Computed values

formula	space group	system	theory	remark	result
As1 Na1 Zn1	P6_3/mmc	-	TASK	-	theoretical minimum direct energy gap 1.772 eV
Cu1 F6 Fr1 V1	Imma	-	r²SCAN+U	-	3d orbital population per Cu atom (occupied states) 9.1; mean energy of the filled copper 3d states measured from the valence band edge -2.74 eV; 3d orbital population per V atom (occupied states) 2.9; mean energy of the filled vanadium 3d states measured from the valence band edge -2.56 eV; 2p orbital population per F atom (occupied states) 5.7; mean energy of the filled fluorine 2p states measured from the valence band edge -5.08 eV
ZrAgAl	P-6m2	+1.5% uniaxial strain along [0001], other dimensions held	DFT-HSE06	without LO-TO splitting	highest-frequency Γ mode without LO–TO splitting 301 cm⁻¹
Cu2 I4 Te1	I4/m	-	r²SCAN+rVV10	-	distance to the convex hull 57 meV per atom; cohesive energy (E_coh) 2.49 eV/atom; calculated density 5.67 g/cm^3; SOC-corrected formation energy -0.114 eV/atom